DFT results

Calculations on Na3CuO2 in No. 72 with r2SCAN, harmonic yield an upper-to-lower edge frequency ratio of the lowest phonon band gap (r2SCAN, 1 if no gap) of 1.12, a zero-point energy (ZPE) calculated with r2SCAN of 47.6 meV/atom and a r²SCAN-calculated S_vib at 298 K of 148.8 J/(mol K).

Calculations on MgNbCo2 in No. 225 with PBEsol+DMFT yield a Sommerfeld constant of 20.408 mJ/(mol K²).

Calculations on NiV2Te2O10 in No. 2 with r2SCAN+U yield a Cv (T = 50 K) of 39 J/(mol K), a Cv (T = 100 K) of 112 J/(mol K), a Cv (T = 200 K) of 219 J/(mol K), a Cv (T = 298 K) of 278 J/(mol K), a Cv (T = 600 K) of 342 J/(mol K) and a Cv (T = 1000 K) of 362 J/(mol K).

With r2SCAN, we obtain for CuAu4Si in No. 2 a convex hull distance ΔE_hull of 36 meV/atom, a cohesive energy per atom of 3.71 eV/atom, a total DOS at the Fermi energy of 0.26 per eV per atom, a γ_band of 3.72 mJ/(mol K²), a calculated density of 14.5 g/cm^3 and a formation energy with SOC of -0.009 eV/atom.

Calculations on ZnV2Te4 in No. 141 with r2SCAN+rVV10 yield a convex hull distance ΔE_hull of 59 meV/atom, a cohesive energy per atom of 3.59 eV/atom, a total DOS at the Fermi energy of 0.16 per eV per atom, a γ_band of 2.59 mJ/(mol K²), a calculated density of 6.13 g/cm^3 and a formation energy with SOC of -0.504 eV/atom.

Calculations on Mg2NbPt3Bi3 in No. 9 with r2SCAN yield a convex hull distance ΔE_hull of 39 meV/atom, a cohesive energy per atom of 4.27 eV/atom, a total DOS at the Fermi energy of 0.06 per eV per atom, a γ_band of 1.26 mJ/(mol K²), a calculated density of 11.23 g/cm^3 and a formation energy with SOC of -0.457 eV/atom.

With r2SCAN+rVV10, we obtain for La6Ag2ON in P21/c a convex hull distance ΔE_hull of 13 meV/atom, a cohesive energy per atom of 5.00 eV/atom, a total DOS at the Fermi energy of 0.68 per eV per atom, a γ_band of 16.1 mJ/(mol K²) and a calculated density of 7.01 g/cm^3.

Calculations on Ag9Ge2O8I in No. 12 with r2SCAN yield a convex hull distance ΔE_hull of 11 meV/atom, a cohesive energy per atom of 3.54 eV/atom, a total DOS at the Fermi energy of 0.04 per eV per atom, a γ_band of 2.0 mJ/(mol K²), a calculated density of 6.86 g/cm^3 and a formation energy with SOC of -0.663 eV/atom.

With r2SCAN, we obtain for Cs2AgCaF6 in No. 123 a convex hull distance ΔE_hull of 19 meV/atom, a cohesive energy per atom of 4.05 eV/atom, a total DOS at the Fermi energy of 0.11 per eV per atom, a γ_band of 2.6 mJ/(mol K²) and a calculated density of 4.88 g/cm^3.

Calculations on Cu7Zn2 in P-62m with r2SCAN yield a convex hull distance ΔE_hull of 42 meV/atom, a cohesive energy per atom of 3.38 eV/atom, a total DOS at the Fermi energy of 0.27 per eV per atom, a γ_band of 5.67 mJ/(mol K²) and a calculated density of 8.90 g/cm^3.

Calculations on NiIrGe2 in No. 26 with r2SCAN yield a convex hull distance ΔE_hull of 27 meV/atom, a cohesive energy per atom of 5.19 eV/atom, a total DOS at the Fermi energy of 0.29 per eV per atom, a γ_band of 2.72 mJ/(mol K²), a calculated density of 11.36 g/cm^3 and a formation energy with SOC of -0.299 eV/atom.

With r2SCAN, we obtain for Ta2Pt9Zn in No. 123 a convex hull distance ΔE_hull of 16 meV/atom, a cohesive energy per atom of 6.38 eV/atom, a total DOS at the Fermi energy of 0.09 per eV per atom, a γ_band of 2.5 mJ/(mol K²), a calculated density of 19.64 g/cm^3 and a formation energy with SOC of -0.647 eV/atom.

With r2SCAN, we obtain for Pd13Ge2 in No. 2 a convex hull distance ΔE_hull of 32 meV/atom, a cohesive energy per atom of 4.29 eV/atom, a total DOS at the Fermi energy of 0.65 per eV per atom, a γ_band of 23.1 mJ/(mol K²) and a calculated density of 11.33 g/cm^3.

Calculations on PdZnInGa in I4mm with r2SCAN yield a convex hull distance ΔE_hull of 109 meV/atom, a cohesive energy per atom of 2.97 eV/atom, a total DOS at the Fermi energy of 0.37 per eV per atom, a γ_band of 3.44 mJ/(mol K²) and a calculated density of 8.19 g/cm^3.

Calculations on VAu2 in No. 71 with r2SCAN yield a Cv (T = 50 K) of 31.2 J/(mol K), a Cv (T = 100 K) of 55.2 J/(mol K), a Cv (T = 200 K) of 68.7 J/(mol K), a Cv (T = 298 K) of 72.0 J/(mol K), a Cv (T = 600 K) of 74.1 J/(mol K) and a Cv (T = 1000 K) of 74.7 J/(mol K).

With PBEsol+DMFT, we obtain for CsCl-type SmRh a Sommerfeld constant of 3.862 mJ/(mol K²).